First-principles data

* Ni3Hf2Si8 [Amm2, No. 38]: r2SCAN cell volume V 371.0 Å³, number of formula units Z 2
* Li3SbSe4 [I-42m]: PBEsol cell volume V 395.5 Å³, number of atoms in the cell 16
* HgTe [P3221]: r2SCAN+rVV10 cell volume V (6 atoms) 185.0 Å³, volume per atom 30.84 Å³
* Sc2MoO5 [P21/c]: HSE06 cell volume V 720.0 Å³, number of atoms in the cell 64